{"formula": "rhombohedral NaYIn2Br6", "sg": "R3, no. 146", "xc": "DFT (r2SCAN)", "E_form [eV/atom]": -1.63}
{"formula": "cubic CaSnF6", "sg": "Fm-3m, no. 225", "case": "interstitial F", "xc": "r²SCAN with HSE06 band edges", "luminescence band width at 300 K for capture of an electron by the defect with charge 0 [eV]": 1.02}
{"formula": "triclinic Co8AuGe8Te7", "sg": "P1, no. 1", "xc": "DFT (r2SCAN)", "density [g/cm³]": 8.37, "ΔE vs. competing phases [meV atom⁻¹]": 88, "cohesive energy (E_coh) [eV/atom]": 3.72, "density of states at the Fermi level [per eV per atom]": 0.06}
{"formula": "tetragonal La2PtGa10", "sg": "I4/mmm, no. 139", "xc": "DFT (r2SCAN)", "optical dielectric constant (real part, 633 nm)": -3.4, "Im(ε) at 633 nm": 30}
{"formula": "trigonal Ni4Cu3Ga2", "sg": "P-3m1, no. 164", "xc": "DFT (r2SCAN)", "volume [A^3/atom]": 11.4}
{"formula": "In0.6875Ga0.3125P/Al0.75Ga0.25As on In0.6875Ga0.3125P(001)", "xc": "HSE06 + SOC", "band offset CBM(second layer) − CBM(first layer) [eV]": 0.316, "band offset VBM(first layer) − VBM(second layer) [eV]": -0.104, "calculated energy gap of the first layer [eV]": 1.632, "calculated energy gap of the second layer [eV]": 1.844}
{"formula": "cubic MgO", "sg": "Fm-3m, no. 225", "case": "Sc replacing Mg adjacent to a Mg monovacancy", "xc": "DFT (r2SCAN)", "charge-state transition level (+/2+) referenced to the VBM [eV]": -0.41, "charge-state transition level (0/+) referenced to the VBM [eV]": -0.08, "charge-state transition level (−/0) referenced to the VBM [eV]": 0.29}
{"formula": "SrCaMgSbAs", "sg": "Cmc21", "case": "As vacancy", "xc": "hybrid DFT (HSE06)", "charge-state transition level (+/2+) referenced to the VBM [eV]": 0.19, "charge-state transition level (+/2+) under the CBM [eV]": 1.37, "charge-state transition level (0/+) referenced to the VBM [eV]": 1.29, "charge-state transition level (0/+) under the CBM [eV]": 0.27}